First-principles data

formula  symmetry  system  method  result
CsFeUSe₃  Cmcm  -  r2SCAN+rVV10  net magnetic moment 0.17 μB/atom
Sr₂Al₂O₅  Ima2  N_O, Wyckoff 8c, x = 0.14, y = 0.05, z = 0.49  HSE06  transition level above valence band (+1/0) 0.62 eV; transition level below conduction band (+1/0) 3.95 eV; transition level above valence band (0/-1) 1.88 eV; transition level below conduction band (0/-1) 2.69 eV
CdZn₂S₃  Cc  Li_Zn, 4a site at (0.0, 0.25, 0.5)  HSE06  transition level above valence band (+1/-1) 0.25 eV; transition level below conduction band (+1/-1) 2.57 eV
CrFCl₂  Immm  -  rev-vdW-DF2  hole mass (harmonic mean over directions) 3.318 m_e; largest spin moment on one atom 2.823 μB
Pt₂AlCrO₈  Immm  -  r2SCAN  mean Bader charge (Pt) 1.83 e; mean Bader charge (Al) 2.60 e; mean Bader charge (Cr) 2.09 e; mean Bader charge (O) -1.04 e
Sr₂HfO₄  I4₁/acd  -  r2SCAN with spin–orbit coupling  valence spin splitting 0.00 meV; valence spin splitting coefficient α 0.00 eV Å; conduction spin splitting 0.00 meV; conduction spin splitting coefficient α 0.00 eV Å
LiTl₃U₃S₈  R3̄m  -  r2SCAN+rVV10  electron mass (in the ab plane) 3.0 m_e
KNiFe₂Br₈  P1  -  HSE06  sizes of the largest moments within atomic spheres (Fe) 3.90 μB; sizes of the largest moments within atomic spheres (Ni) 1.62 μB; sizes of the largest moments within atomic spheres (Br) 0.16 μB
Li₂Sn(OH)₆  P2₁/c  electrons in the conduction band  r2SCAN with spin–orbit coupling  Seebeck coefficient at 600 K (doping 1e+18 per cm³) -493 μV/K; Seebeck coefficient at 600 K (doping 1e+19 per cm³) -297 μV/K; Seebeck coefficient at 600 K (doping 1e+20 per cm³) -124 μV/K
CaRuO3  Pnma  -  r2SCAN  mean Bader charge (Ca) 1.60 e; mean Bader charge (Ru) 1.83 e; mean Bader charge (O) -1.14 e
BaLa₂In₂S₇  Pbam  -  optB88-vdW  calculated band gap 1.21 eV
Gd₂NpO₆  Immm  -  r2SCAN+U  bulk modulus 179 GPa
triple perovskite Ba₃NiNb₂O₉  -  -  r2SCAN+U  mean linear thermal expansion (100 K) 5.8 ppm/K; mean linear thermal expansion (200 K) 8.8 ppm/K; mean linear thermal expansion (300 K) 10.1 ppm/K; mean linear thermal expansion (400 K) 10.7 ppm/K; mean linear thermal expansion (500 K) 11.0 ppm/K; mean linear thermal expansion (700 K) 11.4 ppm/K
Y₄IrInGe₄  C2/m  193Ir Mössbauer resonance  r2SCAN  isomer shift against Ir metal (Ir) -0.49 mm/s
SnVCl₆  P3̄1c  -  r2SCAN+U+rVV10  Curie Weiss temperature -107 K
PtAuTe₄  C2/m  -  r2SCAN+rVV10  shear modulus 33.2 GPa; Young's modulus 84.4 GPa; Poisson ratio 0.27; density 9.79 g/cm³; hydrostatic bulk modulus 57.2 GPa; universal anisotropy index 1.4